DFT (PBEsol) predicts that MnFeNiGa [F-43m] (at 10 GPa) has a lowest zone-center optical phonon frequency (negative if imaginary) of 232.7 cm⁻¹. DFT (PBEsol) gives AgGeSeF [P4/nmm] a lowest zone-center optical phonon frequency (negative if imaginary) of -143.1 cm⁻¹. EAM (force field) predicts that cubic AlNiMoTa [F-43m] has a lowest zone-center optical phonon frequency (negative if imaginary) of 154.4 cm⁻¹. r2SCAN meta-GGA gives MoPd3 [Pmmn] a lowest zone-center optical phonon frequency (negative if imaginary) of 104.1 cm⁻¹. DFT (PBEsol) predicts that Hf3Ti2In [Cmmm] has a lowest zone-center optical phonon frequency (negative if imaginary) of 97.64 cm⁻¹. PET-MAD-S 1.6 (machine-learned potential) predicts that rhombohedral Na₈SF₆ [R-3] (using the Ag₈SF₆ cell parameters) has a lowest zone-center optical phonon frequency (negative if imaginary) of 43.21 cm⁻¹. rVV10 predicts that rhombohedral GeSb₂S₂Te₂ [R3m] (sheared by +1.2% between the [11-20] and [0001] axes) has a lowest zone-center optical phonon frequency (negative if imaginary) of 25.62 cm⁻¹. r²SCAN+D3(BJ) predicts that CsRbLa2O4 [P-6m2] (+3% biaxial strain in the (0001) plane) has a lowest zone-center optical phonon frequency (negative if imaginary) of 34.56 cm⁻¹, a one-third of the trace of the high-frequency dielectric tensor of 3.711, a direction-averaged n(0) of 1.926 and a linear birefringence (e-ray index minus o-ray index) of -0.133. SevenNet-l3i5 (machine-learned potential) gives hexagonal Na₂Hg₂GeSn [P-6m2] (remark: doubtful: it relaxed to a cell whose proportions differ from the given one's by over 8%) a lowest zone-center optical phonon frequency (negative if imaginary) of -27.64 cm⁻¹. DFT (PBEsol) gives monoclinic Rb₂HOBr [P2₁/m] (+1% axial strain along [001] at fixed cross-section) a lowest zone-center optical phonon frequency (negative if imaginary) of 32.93 cm⁻¹, a one-third of the trace of the high-frequency dielectric tensor of 2.597 and a direction-averaged n(0) of 1.611. r²SCAN+rVV10 predicts that SnB2O3F2 [P31m] has a lowest zone-center optical phonon frequency (negative if imaginary) of 127.0 cm⁻¹. PET-OMat-S (machine-learned potential) predicts that tetragonal Mn₃Hf₅ [P4/mmm] has a lowest zone-center optical phonon frequency (negative if imaginary) of 28.21 cm⁻¹.